DFT results

| Crystal | Symmetry | Theory | Remark | Result |
|---|---|---|---|---|
| hemimorphite (Zn4Si2O7(OH)2·H2O) | - | DD-r2SCANH with spin-orbit coupling | - | calculated VBM–CBM gap 7.50 eV |
| orthorhombic Ti3NbSiC2 | Cmcm | WC | doubtful: it includes the strain energy of another functional's geometry | E_f -0.87 eV/atom |
| trigonal SrFeIrO6 | P312 | r2SCAN+U | - | atomic volume 13.6 A^3/atom |
| orthorhombic C3H5KN2O5 | Pnnm | r2SCAN+rVV10 shifted to the HSE06 gap | - | optical absorption edge at 1 μm⁻¹ (direct transitions only) 5.42 eV; calculated blueshift of the absorption onset from the bandgap 0.63 eV; optical absorption edge at 10 μm⁻¹ (direct transitions only) 5.67 eV; direct absorption coefficient at 589 nm 0.00 per μm; η_max of an ideal 0.5 μm thick solar cell (direct transitions only) 0.0 % |